PBEsol+D3 predicts that Pb<sub>2</sub>HgI<sub>6</sub> (#156) has a unit cell volume of 325.7 Å³, a number of atoms in the cell of 9 and a volume per atom of 36.19 Å³.

DFT-r2SCAN gives Sr<sub>2</sub>MgIrO<sub>6</sub> (#12) a unit cell volume (Z = 2) of 245.4 Å³.

SOGGA predicts that ordered Li<sub>2</sub>Si<sub>0.5</sub>Ge<sub>0.5</sub>S<sub>3</sub> (#8) has a unit cell volume (24 atoms) of 460.4 Å³.

optB86b-vdW gives V<sub>4</sub>CrMn (#123) a unit cell volume of 73.36 Å³ and a number of atoms in the cell of 6.

DFT-r2SCAN gives Hf5Rh2In4 (Pbam) a unit cell volume (22 atoms) of 439.8 Å³.

PET-OMat-S (machine-learned potential) gives Ag2ZnSnSTe3 (Cm) a unit cell volume of 487.3 Å³, a number of formula units Z of 2 and a volume per atom of 30.46 Å³.

DFT-r2SCAN predicts that Sc<sub>2</sub>NbGaC<sub>2</sub> (#194) has a unit cell volume (12 atoms) of 176.0 Å³.

MEAM (force field) predicts that hexagonal close-packed manganese metal has a unit cell volume of 24.95 Å³ and a number of atoms in the cell of 2.